DFT results

| Formula | Symmetry | Theory | Cell volume per atom [Å³ per atom] |
|---|---|---|---|
| tetragonal AuCaHg3 | #107 | HSE12s | 25.1 |